Computed values

Na<sub>3</sub>CoPd<sub>3</sub>O<sub>8</sub> [#12]; r2SCAN+U; Pd–O nearest-neighbor distance: 2.03 angstrom; Co–O nearest-neighbor distance: 2.05 angstrom; Na–O nearest-neighbor distance: 2.28 angstrom
BaAl<sub>2</sub>Te<sub>4</sub> [#125], at 600 kelvin; r2SCAN+rVV10; median free path ℓ of the phonons that carry heat: 15 nm; median group speed of heat-conducting phonon modes: 1.6 km/s; τ<sub>median</sub> of heat-conducting phonons: 8.4 ps
Li<sub>4</sub>BaAg<sub>2</sub> [#136]; r2SCAN meta-GGA; volume-normalized absorption cross section of a small nanosphere in water (400–700 nm): 54 μm²/μm³; volume-normalized absorption cross section of a small nanosphere in water (700–1350 nm): 4.7 μm²/μm³
CdBeTe<sub>2</sub> [#122], Be interstitial; DD-RSH-CAM (remark: further charges may be stable); (+2/0) defect level above the top of the valence band: 1.68 eV; (+2/0) defect level below the bottom of the conduction band: 1.33 eV; (0/−1) defect level above the top of the valence band: 2.44 eV; (0/−1) defect level below the bottom of the conduction band: 0.57 eV; (−1/−2) defect level above the top of the valence band: 2.73 eV; (−1/−2) defect level below the bottom of the conduction band: 0.28 eV
MgPd3Al2 [P4/mmm], (100) surface, ending in half a plane of MgAl2 over 3 Pd; r2SCAN meta-GGA; mean tensile surface stress (τ<sub>11</sub> + τ<sub>22</sub>)/2: 1.5 N/m
CO<sub>2</sub>(101) surface [#136], outermost layer O, subsurface C; r2SCAN+rVV10; O surface-atom displacement along the outward normal, referenced to the slab center: 0.06 angstrom
RhGeTe4 [P2/m]; r2SCAN+rVV10; calculated E<sub>g</sub>: 0.00 eV
Sc<sub>4</sub>CoSb [#15]; r2SCAN meta-GGA; formation energy: -0.50 eV per atom
Rb<sub>2</sub>AuAs [#63]; r2SCAN+rVV10; Au–As nearest-neighbor distance: 2.50 angstrom; Rb–As nearest-neighbor distance: 3.49 angstrom
Y3CoGa5 [P-62m]; r2SCAN meta-GGA; bulk modulus K: 90 GPa
La<sub>2</sub>AgGaTe<sub>5</sub> [#36]; r2SCAN+rVV10; bulk modulus K: 48 GPa
PdSnSe<sub>2</sub> [#31]; r2SCAN meta-GGA; absorptive part of the interband relative permittivity at 3 eV: 16; absorptive part of the interband relative permittivity at 5 eV: 7.3